{"formula": "non-crystalline Hf₃₃.₃₃O₆₆.₆₇", "case": "Cl_O, arithmetic mean over sites", "xc": "DFT-HSE06", "remark": "this method missed its lab check; a learned potential made the glass; only 1 of 6 sites gave a value", "vertical transition level (0 → -1) relative to the valence band maximum [eV]": 5.47, "0 → -1 charge transition level below the conduction band bottom, atoms fixed in the relaxed structure of charge state 0 [eV]": 0.25}
{"formula": "amorphous Al2O3", "case": "Cd on Al's site, mean over sites", "xc": "DFT-HSE06", "remark": "this method missed its lab check; a learned potential made the glass; only 2 of 6 sites gave a value", "vertical transition level (-1 → 0) relative to the valence band maximum [eV]": 0.32, "-1 → 0 charge transition level below the conduction band bottom, atoms fixed in the relaxed structure of charge state -1 [eV]": 5.29}
{"formula": "amorphous TiO2", "case": "Ge on Ti's site, mean over sites", "xc": "DFT-HSE06", "remark": "this method missed its lab check; a learned potential made the glass; only 2 of 6 sites gave a value", "vertical transition level (-2 → -1) relative to the valence band maximum [eV]": 1.99, "-2 → -1 charge transition level below the conduction band bottom, atoms fixed in the relaxed structure of charge state -2 [eV]": 2.23}